DFT results

With r²SCAN+rVV10, we obtain for C16H14IN3O2 [No. 1] an energy spacing of the two uppermost valence bands of 0.38 eV.
Calculations on CsTl2NbS4 [No. 121] with r²SCAN+rVV10 yield a me* in the ab plane of 1.5 m₀ and an electron effective mass me* along the c direction of 1.7 m₀.